First-principles data

- layered MnLi₂O₃: r2SCAN+U elastic tensor component C44 61.3 GPa, elastic tensor component C55 65.8 GPa, elastic tensor component C66 119 GPa, elastic tensor component C15 15.8 GPa, elastic tensor component C25 -11.0 GPa, elastic tensor component C35 1.4 GPa
- K3Y3ZrSe8 (space group R-3m): r2SCAN+rVV10 average QTAIM charge of K 0.81 e, average QTAIM charge of Y 1.97 e, average QTAIM charge of Zr 2.10 e, average QTAIM charge of Se -1.30 e